We ran DFT-r2SCAN on tetragonal titanium(IV) sulfide (I4/m, no. 87) and found that its hole mass (in the ab plane) is 0.85 m_e and its hole mass (along c) is 0.16 m_e. We ran DFT-r2SCAN on monoclinic Ba$_3$Zn$_2$Si$_4$ (C2/m, no. 12) and found that its shear modulus is 41.6 GPa, its Young's modulus is 99.1 GPa, its Poisson ratio is 0.19, its density is 4.61 g/cm³, its hydrostatic bulk modulus is 53.1 GPa and its universal anisotropy index is 0.09. We ran DFT-HSE06 on trigonal Be$_2$AuAlO$_4$ (P-3m1, no. 164) and found that its computed band gap is 2.25 eV. When tetragonal AgCu (P4/mmm, no. 123) is calculated with DFT-r2SCAN, the energy of formation is 0.12 eV/atom.